Simulation summary

Sr2Ge2Se5 (P21/c, #14) by HSE06 → calculated lowest direct bandgap 2.15 eV, calculated band gap including spin-orbit coupling 2.13 eV
MgAuSb (F-43m, #216) by r2SCAN → Au 5d orbital occupancy per atom 9.7, occupied Au 5d band center relative to the Fermi level -6.20 eV, Sb 5s orbital occupancy per atom 1.8, occupied Sb 5s band center relative to the Fermi level -10.46 eV, Sb 5p orbital occupancy per atom 4.2, occupied Sb 5p band center relative to the Fermi level -4.08 eV
HfGeSi2O8 (P3, #143), under biaxial strain of +0.8% in the (0001) plane by HSE06@PBE → calculated band gap 6.41 eV
NiNbO4 (I41md) by r2SCAN+U and HSE06 → largest longitudinal component of the piezoelectric stress tensor in any direction 1.25 C/m2, maximum d33 over all directions 3.8 pC/N, largest piezoelectric shear constant d 7.2 pC/N, magnitude of the hydrostatic piezoelectric strain constant 5.3 pC/N, maximum longitudinal piezoelectric voltage coefficient 7.8 mV m/N, largest electromechanical coupling k_t² 1.3 %